Simulation summary

Within r2SCAN with HSE06 band edges, Al₂O₃ covered by crystalline Ta₃Pb, with 7 O/nm² at the interface (remark: a learned potential made the glass; doubtful) is found to have a p-type Schottky barrier height of 4.046 eV.

Al on Mg's site in MgMoO4·H2O (P-1) (in the growth that favours it most) was studied in r2SCAN with HSE06 band edges (remark: further charges may be stable), where its formation energy with the Fermi level at midgap equals 0.01 eV.

Ge vacancy in Ag2MgGeS4 (I-4) was studied in r2SCAN with HSE06 band edges, where its number of unpaired electrons in the +2 charge state equals 0.00, its number of unpaired electrons in the +1 charge state equals 1, its number of unpaired electrons in the 0 charge state equals 0.00 and its number of unpaired electrons in the -2 charge state equals 0.00.

Within HSE06, the rubidium barium thorium sulfide Rb₂BaThS₄ (P2/m) is found to have a computed minimum direct energy gap of 3.218 eV.

Within HSE06, the cesium iron oxide Cs₄FeO₃ (P1̄) is found to have an ion-clamped dielectric constant of 3.47, an index of refraction of 1.86, a refractive index anisotropy (Δn) of 0.032, an electronic zero-frequency reflectivity R(0) of 0.091 and an electronic part of the polarisability (αel) of 22.3 Å³ per formula unit.

intermetallic Sr₂Zn₂Sn (C2/m) was studied in r2SCAN, where its ε2^inter(0.5 eV) equals 36, its ε2^inter(0.75 eV) equals 30, its ε2^inter(1 eV) equals 23, its ε2^inter(1.25 eV) equals 23, its ε2^inter(1.5 eV) equals 21 and its ε2^inter(2 eV) equals 16.

AsCdPSn(110) (I2₁2₁2₁) (terminated by CdSnAs₂ over CdSnP₂, from the bulk band edges) was studied in r2SCAN+rVV10, where its conduction band minimum below the vacuum level equals 4.76 eV.

Within r2SCAN, intermetallic Nb₅VMo₄ (P4/mmm) is found to have a nearest-neighbour Nb–Mo distance of 2.76 Å and a nearest-neighbour Nb–V distance of 2.78 Å.

Within LDA, Pt3Cd (Pm-3m) (on the lattice of Pt3Ag) (remark: doubtful) is found to have a mean magnitude of the group velocity on the Fermi surface of 4.034 10⁵ m/s.

Within HSE06 with spin–orbit coupling, mobile electrons in AsLaP₄ (P2₁/m) is found to have a Seebeck coefficient S at T = 900 K and doping concentration 1e+18 cm⁻³ of -254 μV/K, a Seebeck coefficient S at T = 900 K and doping concentration 1e+19 cm⁻³ of -332 μV/K and a Seebeck coefficient S at T = 900 K and doping concentration 1e+20 cm⁻³ of -172 μV/K.

Within HISS+SOC, the (110) surface of calcium lanthanum sulfide CaLaS₂ (P4/mmm) (thickness t = 11.5 Å) is found to have an E_vac − EF of 1.66 eV.

Within r2SCAN+rVV10, SrPt2Bi4 (P42/mnm) is found to have a L* value of 80, an a* coordinate in CIELAB color space of 0.00, a CIE b* of 6 and a chroma in the CIE L*a*b* colour space of 6.

intermetallic HfMn₂Pd₈ (C2/m) was studied in r2SCAN, where its nearest-neighbour Mn–Pd distance equals 2.67 Å and its nearest-neighbour Hf–Pd distance equals 2.75 Å.

Within B3LYP, W3MoS5Se3 (P3m1) is found to have a computed minimum direct energy gap of 1.899 eV.

Within r2SCAN+U, LiMo₂O₁₅P₃RhTl (P2₁/m) is found to have a shear modulus of elasticity of 59 GPa and an elastic modulus (E) of 151 GPa.

Mg3In4 (Cmmm) was studied in r2SCAN, where its dNN(In–In) equals 3.07 Å and its nearest-neighbour Mg–In distance equals 3.12 Å.

Ca3LaCd4Si4 (C2/m) was studied in PBEsol, where its formation enthalpy equals -0.41 eV per atom.

Within HSE06, the barium lead magnesium fluoride BaPb₃Mg₂F₁₂ (Amm2) is found to have a computed band gap Eg of 6.46 eV.

intermetallic Mg₃Sc₄Cu (P4/mmm) was studied in PBEsol, where its softest optical mode frequency at q = 0 (negative if unstable) equals 70.08 cm^-1.

the tin germanide SnGe₇ (I4̄2m) was studied in PBEsol, where its softest optical mode frequency at q = 0 (negative if unstable) equals 63.05 cm^-1.

FLu₃O₁₂Se₄ (P6₃) was studied in r2SCAN, where its 298 K rms displacement ⟨u_c²⟩^(1/2) of fluorine atoms equals 0.105 Å and its root-mean-square displacement of fluorine perpendicular to the c axis at 298 K equals 0.099 Å.

intermetallic HoPdBi (F4̄3m) was studied in HSE06, where its 300 K conductivity-to-relaxation-time ratio (undoped) equals 0.042 ×10¹⁸ per Ω m s, its 600 K conductivity-to-relaxation-time ratio (undoped) equals 0.91 ×10¹⁸ per Ω m s and its 900 K conductivity-to-relaxation-time ratio (undoped) equals 3.6 ×10¹⁸ per Ω m s.

Within r2SCAN with spin–orbit coupling, mobile electrons in GaH₂P₃O₁₀·2H₂O (P2/c) is found to have a maximum power factor divided by relaxation time at room temperature of 2.9 ×10¹⁰ W/(m K² s), a maximum power factor divided by relaxation time at 600 K of 8.3 ×10¹⁰ W/(m K² s) and a maximum power factor divided by relaxation time at 900 K of 15 ×10¹⁰ W/(m K² s).

Si substituting for P in SrGe2P2 (R-3m) (1 in 14) was studied in optB88-vdW, where its D(E) averaged from about 0.4 eV below to about 0.4 eV above EF equals 0.112 states/eV per atom.